Computed values

Q: What does r2SCAN give for Pt3Zn on ZnO(10-10)?
A: The interfacial energy σ is 1.49 J m-2.

Q: What does r2SCAN give for a Nb2Se3 contact to GaN(10-10)?
A: The interfacial energy σ is 2.31 J m-2.

Q: What does r2SCAN give for a Ti5Te4 contact to F-terminated diamond(110)?
A: The interfacial energy σ is -4.20 J m-2.

Task: estimate the r2SCAN result for a Ti2Ga contact to SiGe(100).
Answer: interfacial energy σ 0.40 J m-2

Q: What does r2SCAN give for a Ti5Ge3 contact to Ge(111)?
A: The interfacial energy σ is 1.05 J m-2.

Q: What does r2SCAN give for a HfRu contact to Ga2AsP(001)?
A: The interfacial energy σ is 1.19 J m-2.

Q: What does r2SCAN give for a Sn contact to GaAs(100)?
A: The interfacial energy σ is 0.456 J m-2.

Q: What does r2SCAN give for a Nb4N5 contact to 4H-SiC(000-1)?
A: The interfacial energy σ is 0.78 J m-2.

Q: What does r2SCAN give for a Mo3Ge contact to Ge(100)?
A: The interfacial energy σ is 1.11 J m-2.

Task: estimate the r2SCAN result for a WB2 contact to GaAs(100).
Answer: interfacial energy σ 1.77 J m-2

Task: estimate the r2SCAN result for a PdSi contact to ZnS(001).
Answer: interfacial energy σ 0.97 J m-2

Q: What does r2SCAN give for a PtSi contact to Si(100)?
A: The interfacial energy σ is 0.83 J m-2.

Q: What does r2SCAN give for a TiRh3 contact to 4H-SiC(000-1)?
A: The interfacial energy σ is 0.67 J m-2.

Q: What does r2SCAN give for an IrSi contact to Si(100)?
A: The interfacial energy σ is 1.26 J m-2.

Q: What does r2SCAN give for a Lu3Si5 contact to Si(111), with segregated S?
A: The interfacial energy σ is 0.02 J m-2.

Task: estimate the r2SCAN result for a Cr3Ge contact to AlSb(110).
Answer: interfacial energy σ 1.66 J m-2

Task: estimate the r2SCAN result for a Cu contact to AlGaN2(10-10).
Answer: interfacial energy σ 2.16 J m-2

Q: What does r2SCAN give for ZrB2 on GaN(000-1)?
A: The interfacial energy σ is 0.39 J m-2.

Q: What does r2SCAN give for a Mo2C contact to AlGaAs2(001)?
A: The interfacial energy σ is 1.86 J m-2.

Q: What does r2SCAN give for VSn2 on diamond(001)?
A: The interfacial energy σ is 4.19 J m-2.

Q: What does r2SCAN give for an Al contact to BP(001)?
A: The interfacial energy σ is 1.32 J m-2.

Task: estimate the r2SCAN result for a Sc5Sn3 contact to CdS(000-1).
Answer: interfacial energy σ -1.08 J m-2

Task: estimate the r2SCAN result for YB2 on AlGaN2(0001).
Answer: interfacial energy σ 0.68 J m-2

Q: What does r2SCAN give for a CuS2 contact to InGaP2(001)?
A: The interfacial energy σ is -0.56 J m-2.